DFT results

Calculations on C<sub>22</sub>H<sub>14</sub>N<sub>2</sub> (P2<sub>1</sub>/c) with r2SCAN0 yield a theoretical smallest direct gap of 3.696 eV.

Calculations on In2AlN3 (P3m1) (-1.5% uniaxial strain along [0001], other dimensions held) with N12 yield a theoretical smallest direct gap of 0.594 eV.